Computed values

zinc orthoarsenite (P2_1/c, monoclinic) by self-consistent phonons (a learned potential corrected by r2SCAN, on DFT's structure as the potential relaxed it when warm) -> vibrational free energy at 300 K by SCPH in a potential corrected to r2SCAN 27.6 meV per atom, anharmonicity σ at 300 K by SCPH in a potential corrected to r2SCAN 0.249